Computed values

Ca2NbO4 (space group No. 139); PBEsol+DMFT; Sommerfeld coefficient γ 10.843 mJ/(mol K²)
NbZrTa2N4 (space group No. 25), at the lattice parameters of HfZrTa2N4; PBEsol+DMFT; Sommerfeld coefficient γ 6.040 mJ/(mol K²)
Rh2CuAl (space group No. 123); PBEsol+DMFT; Sommerfeld coefficient γ 8.552 mJ/(mol K²)
Sc3TiSn2N2 (space group No. 156), biaxially strained by +0.8% in the (0001) plane; PBEsol+DMFT; Sommerfeld coefficient γ 8.472 mJ/(mol K²)
γ-TiAl (space group No. 123); PBEsol+DMFT; Sommerfeld coefficient γ 5.836 mJ/(mol K²)
ordered Hf2Zr0.5Ti0.5N (space group No. 65), m/n superlattice, m = 1, n = 1; PBEsol+DMFT; Sommerfeld coefficient γ 5.480 mJ/(mol K²)
bcc V, -0.75% axial strain in the [111] direction; PBEsol+DMFT; Sommerfeld coefficient γ 5.519 mJ/(mol K²); vs observed: unstrained V (Im-3m): Sommerfeld coefficient = 9.82 mJ/(mol K²)
VMnFeGa (space group No. 216); PBEsol+DMFT; Sommerfeld coefficient γ 17.704 mJ/(mol K²)
cubic BaNbO3; PBEsol+DMFT; Sommerfeld coefficient γ 4.485 mJ/(mol K²)
TiNb3S4Se4 (space group No. 156); PBEsol+DMFT; Sommerfeld coefficient γ 24.88 mJ/(mol K²)
WPd3 (space group No. 59); PBEsol+DMFT; Sommerfeld coefficient γ 6.428 mJ/(mol K²)
Ru5NiIr5Co (space group No. 44); PBEsol+DMFT; Sommerfeld coefficient γ 40.70 mJ/(mol K²)
V7Pd9 (space group I4/mmm); PBEsol+DMFT; Sommerfeld coefficient γ 67.92 mJ/(mol K²)
TaMoFe4 (space group No. 164); PBEsol+DMFT; Sommerfeld coefficient γ 34.446 mJ/(mol K²)
Ca3MnCo2Ru3P6 (space group No. 22); PBEsol+DMFT; Sommerfeld coefficient γ 18.65 mJ/(mol K²)
ScVSi (space group P4/nmm); PBEsol+DMFT; Sommerfeld coefficient γ 13.515 mJ/(mol K²)
Zr2NiAs4 (space group No. 115); PBEsol+DMFT; Sommerfeld coefficient γ 5.201 mJ/(mol K²)
Zr2RuSi2 (space group No. 71); PBEsol+DMFT; Sommerfeld coefficient γ 6.720 mJ/(mol K²)
AuPd (space group No. 59), at the lattice parameters of AuCu; PBEsol+DMFT; Sommerfeld coefficient γ 2.340 mJ/(mol K²)
B2 WMo (space group Pm-3m); PBEsol+DMFT; Sommerfeld coefficient γ 2.924 mJ/(mol K²)
TiCuAl4 (space group No. 156); PBEsol+DMFT; Sommerfeld coefficient γ 11.046 mJ/(mol K²)
Mo2VSe2Te4 (space group No. 156), biaxially strained by +1% in the (0001) plane; PBEsol+DMFT; Sommerfeld coefficient γ 24.723 mJ/(mol K²)
Ta3TiC4(1 0 0) surface (space group No. 139), d_slab = 4.4 Å; PBEsol+DMFT; Sommerfeld coefficient γ 10.184 mJ/(mol K²)
Ti5Al4 (space group No. 193), at the lattice parameters of Zr5Al4; PBEsol+DMFT; Sommerfeld coefficient γ 44.649 mJ/(mol K²)